First-principles data

- trigonal SrCa2Te3 (P-3m1): PET-OMat-S+D3(BJ) (machine-learned potential) unit cell volume 197.0 Å³, number of formula units Z 1
- hexagonal Ti10Si3As3 (P-62m): r2SCAN cell volume (Z = 1) 248.5 Å³
- cubic HfOSe (P213): r2SCAN unit cell volume (12 atoms) 195.7 Å³
- tetragonal ScMo2O6 (P42/mnm): r2SCAN unit-cell volume (Z = 2) 206.8 Å³, volume per atom 11.49 Å³
- modderite (cobalt arsenide): PBE unit cell volume (8 atoms) 108.7 Å³
- hexagonal scandium monoxide (P63/mmc): PBEsol unit cell volume 43.24 Å³, number of formula units Z 2
- tetragonal BaSrZrO4 (P-421m): r2SCAN unit-cell volume 453.9 Å³, number of formula units Z 4
- rhombohedral BaAg2Ga (R-3m): LDA unit cell volume (hexagonal axes, Z = 3) 296.1 Å³
- triclinic Na3MgNbO5 (P1): r2SCAN volume of the unit cell (10 atoms) 117.4 Å³, volume per atom 11.74 Å³
- tetragonal Au5Pd (P4/mmm): BLYP unit cell volume 113.9 Å³, number of atoms in the cell 6, volume per atom 18.99 Å³
- orthorhombic TlGeTe2 (Pbam): r2SCAN+rVV10 unit cell volume 551.7 Å³, number of atoms in the cell 16
- Pb2SnS2Te (P-3m1): HSE06 unit cell volume (6 atoms) 169.8 Å³, volume per atom 28.29 Å³
- IrInSn3 (Pmma): r2SCAN cell volume (10 atoms) 244.5 Å³, volume per atom 24.45 Å³
- BaCoTe3 (Pnma): r2SCAN conventional cell volume 591.4 Å³, number of formula units Z 4
- rhombohedral Rb3K2AgBiSb (R3m): PBEsol unit-cell volume (hexagonal axes) 938.0 Å³, number of atoms in the cell 24
- rhombohedral NaLiMo2O6 (R32): PBEsol volume of the conventional unit cell (hexagonal axes) 327.4 Å³, number of formula units Z 3
- monoclinic BaPbHf2O6 (Cm): vdW-DF3-opt1 unit cell volume 313.3 Å³, number of formula units Z 2, volume per atom 15.67 Å³
- Cs2AgAuC4 (I4/mmm): HSE06 unit cell volume (Z = 2) 493.1 Å³
- Lu3CuO5 (P21/m): r2SCAN volume of the unit cell 773.3 Å³, number of formula units Z 6
- trigonal PdSeS (P3m1): r2SCAN+D3(BJ) unit-cell volume 55.16 Å³, number of atoms in the cell 3
- tetragonal La3Mg2 (I4/mmm): r2SCAN volume of the conventional unit cell (Z = 2) 330.6 Å³, volume per atom 33.06 Å³
- trigonal LiFe2F6 (P321): r2SCAN+U conventional cell volume (27 atoms) 307.3 Å³, volume per atom 11.38 Å³
- MgIr3 (Imm2): HSE12 unit cell volume (Z = 2) 112.9 Å³, volume per atom 14.12 Å³
- tetragonal LaIrPtSi2 (P4/nmm): r2SCAN+rVV10 unit cell volume (Z = 2) 177.1 Å³